HSE predicts that monoclinic Ga4Al2AsSb5 in C2 has a unit-cell volume of 670.1 Å³ and a number of formula units Z of 2.
RPBE gives rhombohedral Nb7Cu6 in R-3m a unit-cell volume (hexagonal axes, Z = 3) of 608.0 Å³ and a volume per atom of 15.59 Å³.
PET-OMat-S (machine-learned potential) predicts that orthorhombic vanadium(V) oxide in Pnma has a unit-cell volume (Z = 4) of 404.5 Å³ and a volume per atom of 14.44 Å³.
rVV10 gives monoclinic C8H8Br4 in P21/c a unit-cell volume (40 atoms) of 518.9 Å³.
GGA-PBEsol gives orthorhombic Mn3Co in Immm a unit-cell volume of 84.95 Å³ and a number of formula units Z of 2.
r²SCAN gives hexagonal LaCuPb in P63mc a unit-cell volume (Z = 2) of 152.5 Å³ and a volume per atom of 25.41 Å³.
SevenNet-l3i5 (machine-learned potential) gives C15 HfMo2 a unit-cell volume (24 atoms) of 436.4 Å³.
r²SCAN gives tetragonal indium oxychloride in P4/nmm a unit-cell volume of 142.9 Å³ and a number of formula units Z of 2.